Calculated properties

| formula | functional | remark | calculated band-gap energy of the gate insulator [eV] |
|---|---|---|---|
| amorphous Hf0.4Si0.6O2 on an InGaAs2 substrate | dielectric-dependent PBE0 | a learned potential made the glass; this method failed its lab check | 7.980 |